DFT results

Q: What does r2SCAN give for rhombohedral Ir2Si3 in R-3c, #167?
A: The magnetic moment is 0.00 μB/formula unit.

Q: What does r2SCAN give for orthorhombic GePS in Cmcm, #63?
A: The total magnetic moment is 0.00 μB per formula unit.